Simulation summary

Compound	Symmetry	Theory	Result
Ba4Ti3O10	I4/mmm	r²SCAN+rVV10	cell volume V 464.8 Å³; number of formula units Z 2; volume per atom 13.67 Å³
NbWSi4	C2/m	DFT (r2SCAN)	unit cell volume (Z = 2) 168.0 Å³
Mn2InGa	P4/mmm	rev-vdW-DF2	unit cell volume 58.96 Å³; number of formula units Z 1
TiWGe	P4/nmm	r²SCAN+SOC	cell volume V 92.06 Å³; number of formula units Z 2; volume per atom 15.34 Å³
tin telluride	Pnma	DFT-LDA	cell volume 242.8 Å³; number of formula units Z 4
La2Au6Al	P-3m1	HISS	unit cell volume (Z = 1) 196.0 Å³
L21 Ru2FeSn	-	SevenNet-l3i5 (machine-learned potential)	conventional cell volume (16 atoms) 236.1 Å³
Sn2AsP	P4/mmm	PBE+D3(BJ)	unit cell volume 89.14 Å³; number of formula units Z 1